YLuNb2O8 in C2, 1 + 1 superlattice by hybrid DFT (HSE06) -> E<sub>form</sub> -3.35 eV/atom
perovskite CMgNi<sub>3</sub> by revTPSS -> E<sub>form</sub> -0.10 eV/atom
LaScPt2Ga2 in P-3m1 by SCAN+rVV10 -> E<sub>form</sub> -1.30 eV/atom
C<sub>7</sub>H<sub>7</sub>BBr<sub>2</sub>O<sub>4</sub> in P-1, no. 2 by r2SCAN+rVV10 -> E<sub>form</sub> -0.53 eV/atom
AsPZn in Pna2<sub>1</sub>, no. 33 by r2SCANh -> E<sub>form</sub> -0.27 eV/atom
Al<sub>2</sub>MnPb in P6<sub>3</sub>/mmc, no. 194 by r2SCAN-L (remark: doubtful: it includes the strain energy of another functional's geometry) -> E<sub>form</sub> 0.28 eV/atom
CdCl<sub>2</sub>O<sub>2</sub>PbSr in Cm, no. 8 by DFT (r2SCAN) -> E<sub>form</sub> -1.93 eV/atom
CdSr<sub>5</sub> in P4/mmm, no. 123 by r2SCAN+D3(BJ)-ATM -> E<sub>form</sub> -0.11 eV/atom
Al<sub>8</sub>Co<sub>4</sub>Mg<sub>3</sub> in Fm-3m, no. 225 by DFT (r2SCAN) -> E<sub>form</sub> -0.23 eV/atom
CaO<sub>6</sub>RuSr<sub>2</sub> in Fm-3m, no. 225 by DFT-LDA (remark: not the ground state; doubtful) -> E<sub>form</sub> -2.64 eV/atom
Au2InSb in P-6m2 by DFT (r2SCAN) -> E<sub>form</sub> -0.17 eV/atom
AuBa<sub>6</sub>PdRh<sub>2</sub> in R3, no. 146 by DFT (r2SCAN) -> E<sub>form</sub> -0.35 eV/atom
CdHfPd<sub>2</sub> in Fm-3m, no. 225 by PET-MAD-S 1.6 (machine-learned potential) -> E<sub>form</sub> -0.61 eV/atom
Rb3TaTe4 in I-43m by DFT (PBEsol) -> E<sub>form</sub> -0.71 eV/atom
Au<sub>7</sub>Ba<sub>2</sub>In in P-4m2, no. 115 by DFT (r2SCAN) -> E<sub>form</sub> -0.55 eV/atom
GaIrLiNi in F-43m, no. 216 by vdW-DF2 (remark: doubtful: it includes the strain energy of another functional's geometry) -> E<sub>form</sub> -0.27 eV/atom
Cd<sub>2</sub>H<sub>2</sub>O<sub>6</sub>S in C2/c, no. 15 by DFT (r2SCAN) -> E<sub>form</sub> -1.40 eV/atom
Ba2ZnO3 in C2/c by DFT (r2SCAN) -> E<sub>form</sub> -2.46 eV/atom
Ba2Mg4SnGe3 in P-4m2 by DFT (r2SCAN) -> E<sub>form</sub> -0.53 eV/atom
In3GaAl4SbAs7 in Pm by DFT (r2SCAN) -> E<sub>form</sub> -0.44 eV/atom
Hf4SbAsP2 in P-6m2 by DFT (r2SCAN) -> E<sub>form</sub> -1.22 eV/atom
Ga<sub>3</sub>Li<sub>3</sub>Pd<sub>2</sub>PtZr<sub>3</sub> in Imm2, no. 44 by DFT (PBEsol) -> E<sub>form</sub> -0.73 eV/atom
PbCd2ZnSe4 in P1 by DFT-LDA (remark: doubtful: it includes the strain energy of another functional's geometry) -> E<sub>form</sub> -0.45 eV/atom
InNi<sub>2</sub>Zn in P4/mmm, no. 123 by hybrid DFT (HSE06) -> E<sub>form</sub> -0.19 eV/atom